Computed values

Within r²SCAN+rVV10, copper tantalum selenide (CuTa4Se8) [No. 216] is found to have a calculated band gap of 0.0 eV.

barium gold germanide (Ba2Au6Ge) [No. 164] was studied in r²SCAN, where its mean Bader basin volume (Ba) equals 23.8 Å³, its mean Bader basin volume (Au) equals 24.2 Å³ and its mean Bader basin volume (Ge) equals 18.5 Å³.

Within r²SCAN shifted to the HSE06 gap with spin–orbit coupling, strontium bismuth aluminum sulfide (SrBiAlS4) [No. 11] is found to have a refractive index at long wavelengths of 2.67, an electronic permittivity of 7.15, a refractive index at 589 nm of 3.11, a birefringence at long wavelengths of 0.165, a birefringence at 589 nm of 0.094 and an onset of direct absorption at 1 per μm of 2.29 eV.

VCrB4 [P6/mmm] was studied in r²SCAN, where its states at the Fermi level per eV per atom of its element (V 3d) equals 0.81, its states at the Fermi level per eV per atom of its element (Cr 3d) equals 0.81 and its states at the Fermi level per eV per atom of its element (B 2p) equals 0.070.

Within r²SCAN, Hg2Zn4S3Se3 [P3m1] (-2% uniaxial strain along [0001]) is found to have a volume of 23 Å³/atom.

YbNiCu4 intermetallic [No. 216] was studied in r²SCAN, where its mean Bader charge (Yb) equals 1.38 e, its mean Bader charge (Ni) equals -0.31 e and its mean Bader charge (Cu) equals -0.27 e.

ZrW6Mo5 intermetallic [No. 71] was studied in r²SCAN, where its colour CIELAB (L*) equals 80, its colour CIELAB (a*) equals 2, its colour CIELAB (b*) equals 0.00 and its colour CIELAB (C*) equals 2.

Cr3Mn intermetallic [No. 123] was studied in r²SCAN, where its permittivity at 633 nm (ε1) equals 6.7 and its permittivity at 633 nm (ε2) equals 15.